## In₅Te₄Se₄ in P2/m
r²SCAN+rVV10 results
computed band gap: 0.00 eV

## Na₂HgSnSSe₃ in Cm
r²SCANh results
computed band gap: 1.59 eV

## C₆H₁₂N₂S₄Sn in C2/c
HISS+SOC results
computed band gap: 4.05 eV

## HfTa₂N in P4/nmm, 2 GPa
hybrid DFT (HSE06) results
computed band gap: 0.00 eV

## MnAgIn₂Te₄ in I4̄2m
DFT (LDA) results
computed band gap: 0.00 eV

## CaIrAl₄Si₂ in P4/mmm
hybrid DFT (HSE06) results
computed band gap: 0.00 eV

## BeHgCuSe₃ in Imm2
DFT (r2SCAN) results
computed band gap: 0.00 eV

## CrMn₂AlB₄ in Pmmm
hybrid DFT (HSE06) results
computed band gap: 0.00 eV

## Tl₂Ta₂(HP₅O₁₆)(PO₄)₂ in P2₁/m
hybrid DFT (HSE06) results
computed band gap: 4.30 eV

## RbGe₃NbO₉ in P6̄c2
DFT (r2SCAN) results
computed band gap: 3.98 eV

## Sr₂Pd₄Ga₃Sb in P4̄m2
DFT (r2SCAN) results
computed band gap: 0.00 eV

## CsGaSe₂-mC16, with the lattice vectors of CsAlSe₂
hybrid DFT (HSE06) results
computed band gap: 3.54 eV

## ScAl₃GeO₈ in Cm
hybrid DFT (HSE06) results
computed band gap: 5.48 eV

## AgAuCuSbSe₄ in P222, with the lattice vectors of AgAuCuSbTe₄
hybrid DFT (HSE06) results
computed band gap: 0.00 eV

## chalcopyrite magnesium silicon nitride
TASK results
computed band gap: 4.93 eV
experiment: MgSiN2 (Pna21): band gap = 5.6 eV (X-ray emission and absorption)

## PbGeAs₂ in I4̄2d
DFT (LDA) results
computed band gap: 0.00 eV